First-principles data

Formula & Symmetry & Method & Average plasma frequency [eV] \\
\hline
MoN & Pm-3m & r²SCAN, from the Fermi surface & 5.29 \\
Au2SnSb & P4/mmm & r²SCAN, from the Fermi surface & 9.39 \\